compound  space group  system  method  remark  result
Fm3̄m Pt(111) contact on P3̄m1 BaMg₂P₂(0001)  -  -  r2SCAN+rVV10 with HSE06 band edges  this method failed a lab check: a barrier's change between two metals on one substrate  electron injection barrier 0.360 eV; hole injection barrier 1.40 eV
MgZr2N  R-3m  -  DFT-r2SCAN  -  volume per atom 18.0 A^3/atom
orthorhombic cesium nitrate  No. 59  -  rev-vdW-DF2  -  magnetization M 0.00 μ_B/atom
tetragonal CsNa₂TaS₄  No. 121  -  PET-MAD-S 1.6 (machine-learned potential)  -  K_0 24 GPa
monoclinic LaMgNiN₂  No. 12  -  the learned potential PET-OMATPES, at its own relaxed structure and not DFT's  -  volume V after geometry optimisation with a machine-learned force field 15.56 A^3/atom; MLIP formation energy (MLIP-relaxed structures) -0.824 eV atom⁻¹; ΔE_MLIP vs. competing phases (all phases MLIP-relaxed) 110 meV per atom
monoclinic Sr₂InBiP  No. 11  -  r2SCAN+rVV10  -  ΔE_f -0.88 eV atom⁻¹
ZnIn2S4  R3m  -  r2SCAN+rVV10  -  layer exfoliation energy 34.2 meV Å⁻²; per-atom exfoliation energy 63 meV per atom; exfoliation energy for a more favorable stacking order 34.7 meV Å⁻²; electrostatic potential step across the monolayer 2.66 eV; vertical distance between the top and bottom atoms of a layer 9.44 Å
Cs3NaAu2Sb2  Pm  -  v2-sregTM  doubtful  hole effective mass (harmonic mean over directions) 1.411 m₀
GeO2  I41/amd  -  DFT-r2SCAN  -  conduction-band effective mass parallel to the ab plane 0.29 m₀; electron mass parallel to the c-axis 0.32 m₀
trigonal Ti₃SeBr₇  No. 143  -  r2SCAN+U+rVV10  -  E above hull 10 meV per atom; volumetric mass density 4.37 g/cm³
monoclinic TlCuPO₄  No. 15  -  DFT-r2SCAN  -  stiffness coefficient c46 1.7 GPa
triclinic LiSeBr₄  No. 2  -  r2SCAN+rVV10  -  magnetization M 0.00 μ_B/atom
BaZnBi2  I4/mmm  -  r2SCAN+rVV10  metallic, and in good metals electrons carry most of the heat  B/G ratio 1.65; speed of sound (longitudinal) 2.93 km s⁻¹; transverse sound velocity 1.70 km s⁻¹; average speed of sound 1.88 km s⁻¹; θ_D 177 K; minimum lattice thermal conductivity 0.35 W/mK
RbV2SbO8  C2/m  -  DFT-r2SCAN  -  electron effective mass m_e* along the b direction 1.0 m₀; electron effective mass along the a axis 8.8 m₀
c-silicon  -  Zn-Se pair (Zn_Si–Se_Si)  DFT-r2SCAN  at or just beyond a band edge in HSE06  charge-state transition level (0/−) referenced to the VBM 0.90 eV
orthorhombic GaAl₄N₅(001) surface  No. 71  14.4 Å thick layer  LAK  -  theoretical band gap 1.67 eV